{"formula": "BaNiNpS3", "sg": "Cmcm", "xc": "r2SCAN meta-GGA", "zz component of the Ba electric-field-gradient tensor in its principal axis system [×10²¹ V/m²]": -4.61, "EFG asymmetry (Ba)": 0.46, "abs(C_Q) for Ba [MHz]": 26.3, "highest ν_NQR(Ba) [MHz]": 13.6, "zz component of the Ni electric-field-gradient tensor in its principal axis system [×10²¹ V/m²]": -1.96, "EFG asymmetry (Ni)": 0.41}
{"formula": "cesium cobalt chromium fluoride CsCoCrF6", "sg": "C2/m, #12", "xc": "r2SCAN+U", "zz component of the Cs electric-field-gradient tensor in its principal axis system [×10²¹ V/m²]": -0.56, "EFG asymmetry (Cs)": 0.36, "abs(C_Q) for Cs [MHz]": 0.046, "highest ν_NQR(Cs) [MHz]": 0.010, "zz component of the Co electric-field-gradient tensor in its principal axis system [×10²¹ V/m²]": 8.91, "EFG asymmetry (Co)": 0.63}